Computed values

We ran r2SCAN on monoclinic Cu2SiS3 and found that its constant-volume heat capacity at 50 K is 34.2 J/(mol K), its constant-volume heat capacity at 100 K is 72.0 J/(mol K), its constant-volume heat capacity at 200 K is 114.0 J/(mol K), its constant-volume heat capacity at 298 K is 130.8 J/(mol K), its constant-volume heat capacity at 600 K is 144.6 J/(mol K) and its constant-volume heat capacity at 1000 K is 147.6 J/(mol K).